DFT results

When rhombohedral BiI3 in R-3 is calculated with rev-vdW-DF2, the unit-cell volume (hexagonal axes) is 1029 Å³ and the number of atoms in the cell is 24.

When the sodium platinum cadmium silicide NaPt₄CdSi₂ in I4/mmm, #139 is calculated with r²SCAN, the unit-cell volume is 269.3 Å³, the number of formula units Z is 2 and the volume per atom is 16.83 Å³.

We ran r²SCAN on intermetallic LaCoZn₂ in Cmcm, #63 and found that its unit-cell volume (16 atoms) is 297.0 Å³.

When the lithium chromium vanadium fluoride LiCrVF₆ in P3̄1c, #163 is calculated with r²SCAN+rVV10, the unit-cell volume is 191.0 Å³ and the number of formula units Z is 2.

We ran MS1 on CdHg3ZnS5 in R3m and found that its unit-cell volume (hexagonal axes) is 744.0 Å³ and its number of atoms in the cell is 30.

We ran PBEsol on D019 Fe₃Ga and found that its unit-cell volume (8 atoms) is 92.37 Å³ and its volume per atom is 11.55 Å³.

We ran PBE on CeSn3 in Pm-3m and found that its unit-cell volume (Z = 1) is 105.1 Å³ and its volume per atom is 26.27 Å³.

When CCl₆TeZn₆ in P4/mmm, #123 is calculated with PBEsol, the unit-cell volume (14 atoms) is 261.5 Å³.

We ran HSE06 on stannite Cu2HgGeTe4 in I-42m and found that its unit-cell volume is 461.1 Å³, its number of atoms in the cell is 16 and its volume per atom is 28.82 Å³.

We ran r²SCAN on intermetallic Sc₅ZrRh₄ in P4/mmm, #123 and found that its unit-cell volume (10 atoms) is 179.8 Å³.

We ran PBEsol on MoNSiW in Pmm2, #25 and found that its unit-cell volume (Z = 1) is 50.37 Å³.

We ran r²SCAN on intermetallic CaZn₂GaAl in F222, #22 and found that its unit-cell volume (Z = 4) is 375.5 Å³.

When intermetallic Ag₄Au₅Cu in P2/m, #10 is calculated with PBEsol, the unit-cell volume is 163.0 Å³ and the number of formula units Z is 1.

We ran PBE+D3(BJ) on BiSSbTe₂ in R3m, #160 and found that its unit-cell volume (hexagonal axes, Z = 3) is 441.2 Å³.

When InAl2P2Bi in Cm is calculated with LDA, the unit-cell volume (Z = 2) is 295.5 Å³ and the volume per atom is 24.62 Å³.

We ran LDA on Mn2Fe5NiB4 in Pm and found that its unit-cell volume (Z = 1) is 99.35 Å³.

When BaSrZnP2 in Cmc21 is calculated with PET-MAD-S 1.6 (machine-learned potential), the unit-cell volume (20 atoms) is 534.6 Å³.

We ran MACE-MPA-0 (machine-learned potential) on Zn4Sn2TeSe5 in C2/m and found that its unit-cell volume is 549.9 Å³ and its number of formula units Z is 2.

We ran r²SCAN on Bi₄CsGeTi₃ in P6/mmm, #191 and found that its unit-cell volume is 274.8 Å³, its number of atoms in the cell is 9 and its volume per atom is 30.53 Å³.

When intermetallic NbSn in P2₁3, #198 is calculated with r²SCAN, the unit-cell volume (Z = 4) is 161.5 Å³.

When Ga₂SeTe in P6₃mc, #186 is calculated with rev-vdW-DF2, the unit-cell volume is 223.6 Å³ and the number of formula units Z is 2.

When intermetallic Li₂MgPd₂In₂ in R3̄m, #166 is calculated with r²SCAN, the unit-cell volume (hexagonal axes, Z = 3) is 357.2 Å³.

We ran PET-OMat-S (machine-learned potential) on intermetallic Pt₄Ni in C2/m, #12 and found that its unit-cell volume is 147.8 Å³, its number of atoms in the cell is 10 and its volume per atom is 14.78 Å³.

When ordered MoTe₁.₅Se₀.₅ in Pm, #6 is calculated with r²SCAN+rVV10, the unit-cell volume (6 atoms) is 151.1 Å³.